Crystal	Space group	Functional	Result
Ag4 Cu3	I4/mmm	HSE12s	unit-cell volume (14 atoms) 216.7 Å³
Pt4 Se7 Te1	P3m1	rVV10	volume of the unit cell 267.6 Å³; number of formula units Z 1
AgCuO	Cmcm	GGA-PBEsol	unit cell volume 158.3 Å³; number of formula units Z 4
In2 Mg2 Pd1	P4/mmm	r²SCAN+rVV10	volume of the conventional unit cell (Z = 4) 403.0 Å³
chlorine nitrate	P2$_1$	rev-vdW-DF2	unit cell volume 169.7 Å³; number of atoms in the cell 10
In2 N9 Zr9	I4/mmm	r²SCAN	conventional cell volume 551.2 Å³; number of formula units Z 2
C2 Er1 Mo1	Pnma	r²SCAN	volume of the conventional unit cell 203.2 Å³; number of atoms in the cell 16
ordered NiHg$_{0.5}$Cd$_{0.5}$	Fdd2	r²SCAN	cell volume V 1483 Å³; number of atoms in the cell 96
Ga1 In4 Ti5	P4/mmm	GGA-PBEsol	unit cell volume 177.2 Å³; number of formula units Z 1
S3 V1	P1	r²SCAN	volume of the unit cell (48 atoms) 1066 Å³
ordered Cd$_{0.5}$Hg$_{0.5}$S	P3m1	PET-OMat-S+D3(BJ) (machine-learned potential)	unit-cell volume 102.4 Å³; number of atoms in the cell 4; volume per atom 25.60 Å³
Ag1 Hg1 Y2	Fm$\bar{3}$m	r²SCAN	unit cell volume (16 atoms) 393.8 Å³; volume per atom 24.61 Å³